First-principles data

r²SCAN gives Sr2PdPt4Ge3 (No. 115) an imaginary part of the dielectric constant due to interband transitions at 3 eV of 8.9 and an imaginary part of the dielectric constant due to interband transitions at 5 eV of 5.6.
r2SCAN+rVV10 gives Ca2Ge2Bi (No. 65) an imaginary part of the dielectric constant due to interband transitions at 0.5 eV of 30, an imaginary part of the dielectric constant due to interband transitions at 0.75 eV of 19, an imaginary part of the dielectric constant due to interband transitions at 1 eV of 15, an imaginary part of the dielectric constant due to interband transitions at 1.25 eV of 13, an imaginary part of the dielectric constant due to interband transitions at 1.5 eV of 12 and an imaginary part of the dielectric constant due to interband transitions at 2 eV of 12.